{"formula": "Ca3Al2Te6", "sg": "R3", "xc": "DFT (LDA)", "unit cell volume (hexagonal axes) [Å³]": 1159, "number of atoms in the cell": 33, "volume per atom [Å³]": 35.13}
{"formula": "Ni3RuSi4", "sg": "R3", "xc": "DFT-r2SCAN", "unit cell volume (hexagonal axes, 24 atoms) [Å³]": 276.5}
{"formula": "NbMo2Se4Te2", "sg": "P3m1", "xc": "r²SCAN+rVV10", "unit cell volume (9 atoms) [Å³]": 211.3}
{"formula": "MgTi2Rh3", "sg": "P4/mmm", "xc": "optB88-vdW", "unit cell volume (Z = 1) [Å³]": 89.85}